{"formula": "TiAl3", "sg": "Fm-3m", "xc": "r²SCAN", "calculated energy band gap [eV]": 0.0, "measured": "TiAl3 (phase not stated): band gap = 0 eV (metallic, no gap)"}
{"formula": "TlAl₃(BO₃)₄", "sg": "R32, #155", "xc": "HSE06", "calculated energy band gap [eV]": 3.2}
{"formula": "C₂₀H₁₉NO₄", "sg": "P1̄, #2", "case": "-3.6% biaxial strain in the (010) plane, other dimensions held", "xc": "RS-DDH", "calculated energy band gap [eV]": 3.7}
{"formula": "LuTa₇O₁₉", "sg": "P6̄c2, #188", "xc": "DD-r²SCANH with spin-orbit coupling", "calculated energy band gap [eV]": 5.3}
{"formula": "Ca₂Sn₄BiSb₃", "sg": "Pm, #6", "case": "at 2 GPa", "xc": "PBEsol", "calculated energy band gap [eV]": 0.0}
{"formula": "SrPr₂Sc₂O₇", "sg": "I4/mmm, #139", "xc": "HSE06", "remark": "4f levels left out", "calculated energy band gap [eV]": 5.1}
{"formula": "CoSc₂TiO₆", "sg": "R3, #146", "xc": "HSE06", "calculated energy band gap [eV]": 4.0}
{"formula": "BaPt₂As", "sg": "I4̄2d, #122", "case": "-3% uniaxial strain along [110]", "xc": "LDA", "calculated energy band gap [eV]": 0.0}